| Formula | Symmetry | Case | Theory | Remark | Result |
|---|---|---|---|---|---|
| Ta₃CoB₇ | Cmcm | - | r2SCAN | - | Ta 5d orbital occupancy per atom 3.9; centroid of the occupied Ta 5d PDOS (E_F = 0) -4.75 eV; Co 3d orbital occupancy per atom 7.8; centroid of the occupied Co 3d PDOS (E_F = 0) -3.01 eV; B 2p orbital occupancy per atom 2.6; centroid of the occupied B 2p PDOS (E_F = 0) -6.54 eV |
| YRhBi | F-43m | - | r2SCAN | - | colour parameter L* 66; color coordinate a* 0.00; b* -5; colour coordinate C* (CIELAB) 5 |
| CdAsP | I2₁2₁2₁ | - | r2SCAN | signs depend on the cell's orientation | r63^ion 0.39 pm/V; r41^ion 0.05 pm/V; r52^ion -0.11 pm/V |
| SnGeS₄ | I-4 | (1,1) superlattice | PBEsol | - | ε(0) 9.6 |
| LaTe₂S | Cmcm | - | r2SCAN+rVV10 | - | zz component of the La electric-field-gradient tensor in its principal axis system -3.54 ×10²¹ V/m²; EFG asymmetry (La) 0.05; abs(C_Q) for La 17.6 MHz; highest pure quadrupole resonance frequency of lanthanum 3.77 MHz; zz component of the S electric-field-gradient tensor in its principal axis system -3.50 ×10²¹ V/m²; EFG asymmetry (S) 0.02 |
| W₃Rh₅ | Amm2 | - | r2SCAN | - | colour parameter L* 83; color coordinate a* 0.00; b* -1; colour coordinate C* (CIELAB) 1 |
| pyrite platinum pernitride | - | +1.5% strain applied along the [001] axis | r2SCAN | doubtful | electron effective mass m* 0.55 m_e |
| C₂₀H₁₂CuN₂O₄ | C2/c | - | r2SCAN+rVV10 | - | total magnetic moment per atom 0.03 μ_B/atom |
| TiV₂Ru | F-43m | pressure: 6 GPa | WC | - | calculated band gap 0.00 eV |
| Mo2CrSi | P42/mmc | - | r2SCAN | - | total magnetic moment per atom 0.00 μ_B/atom |
| Ti₇VN₈ | Fm-3m | absolute temperature 600 K | r2SCAN | - | median phonon MFP for thermal transport 130 nm; median heat-carrier speed 5.4 km/s; median τ of heat-carrying phonons 16 ps |
| Ta₂WV₃C₆ | P-1 | Ti_V (site 2 of 2), 1 of 6 replaced | r2SCAN | - | substitutional energy -1.31 eV |
| cubic ZrN (100)/monoclinic HfZrO₄ (001) [ferroelectric hafnia (100)] interface | - | - | r2SCAN+rVV10 with HSE06 band edges | this method failed a lab check: a barrier's change between two metals on one substrate | Schottky barrier Φ_n 1.17 eV; Schottky barrier Φ_p 4.55 eV |
| Pb₂HfGeN₄ | Cm | - | OFR2 | - | cell volume per atom 16.1 Å³ per atom |
| 3R-molybdenum ditelluride | - | absolute temperature 600 K | r2SCAN+rVV10 | - | median heat-carrier speed in the least thermally conductive direction 0.88 km/s; median lifetime of phonons carrying heat along the worst-conducting direction 51 ps |
| IrP₂O₇ | P-1 | absolute temperature 300 K | r2SCAN | - | κ_lat (a axis) 8.2 W/(m K); LTC along the b-axis 7.5 W/(m K); κ_L,c 6.9 W/(m K) |